Ag2 Hf1 Na2 Se4 (C2/m, #12)
functional: DFT (r2SCAN)
hole mass (along b): 0.23 m_e
hole mass (along a): 1.2 m_e
hole mass (normal to the ab plane): 4.4 m_e

Ag2 La1 O2 Pu1 Te2 (P4mm, #99)
functional: DFT (r2SCAN)
hole mass (in the ab plane): 20 m_e
hole mass (along c): 13 m_e

Ca2 K3 Pa1 Te6 (C2/m, #12)
functional: r2SCAN+rVV10
hole mass (at 3° from a): 1.6 m_e
hole mass (along b): 1.6 m_e
hole mass (at 3° from the normal to the ab plane): 4.5 m_e

InPaBr6 (C2/m)
functional: r2SCAN+rVV10
hole mass (at 9° from the normal to the bc plane): 0.58 m_e
hole mass (at 9° from c): 0.86 m_e
hole mass (along b): 19 m_e

C₁₅H₁₇NO₂ (P-1, #2)
functional: r2SCAN+rVV10
hole mass (at 4° from [110]): 3.8 m_e
hole mass (at 4° from [1−10]): 48 m_e

O3 Sc1 V1 (R-3, #148)
functional: r2SCAN+U
hole mass (in the ab plane): 6.4 m_e
hole mass (along c): 7.1 m_e

C₁₁H₁₁NO₄S (P-1, #2)
functional: r2SCAN+rVV10
hole mass (at 4° from a): 4.0 m_e
hole mass (at 6° from the normal to the ab plane): 8.5 m_e
hole mass (at 12° from the normal to the ac plane): 27 m_e

MnAlCrO₄ spinel (Imma, #74)
functional: r2SCAN+U
hole mass (along a): 0.80 m_e
hole mass (along c): 1.6 m_e
hole mass (along b): 5.6 m_e

C₇H₁₃Cl₂N₃OPt (P-1, #2)
functional: r2SCAN+rVV10
hole mass (at 9° from [101]): 4.9 m_e
hole mass (at 25° from the normal to the bc plane): 21 m_e

Br1 Cl1 In2 (Amm2, #38)
functional: r2SCAN+rVV10
hole mass (along a): 0.18 m_e
hole mass (along b): 0.35 m_e
hole mass (along c): 1.6 m_e

K2IrO4 (C2/m)
functional: DFT (r2SCAN)
hole mass (along b): 6.6 m_e
hole mass (along c): 8.9 m_e
hole mass (normal to the bc plane): 26 m_e

F4 Mg1 Pb1 (Cmc2₁, #36)
functional: DFT (r2SCAN)
hole mass (along c): 3.7 m_e
hole mass (along a): 4.5 m_e
hole mass (along b): 40 m_e

BaTi4N6 (Cmcm)
functional: DFT (r2SCAN)
hole mass (along a): 0.68 m_e
hole mass (along b): 1.6 m_e
hole mass (along c): 2.7 m_e

O4 Rb1 Tl1 U1 (I4mm, #107)
functional: DFT (r2SCAN)
hole mass (in the ab plane): 3.7 m_e
hole mass (along c): 1.8 m_e

Sr2Fe3O3S2 (Pbam)
functional: DFT (r2SCAN)
hole mass (along a): 18 m_e
hole mass (along c): 19 m_e
hole mass (along b): 39 m_e

Ca2 Li1 Sc1 Te4 (P2/m, #10)
functional: r2SCAN+rVV10
hole mass (along b): 0.40 m_e
hole mass (at 2° from a): 0.49 m_e
hole mass (at 2° from the normal to the ab plane): 0.92 m_e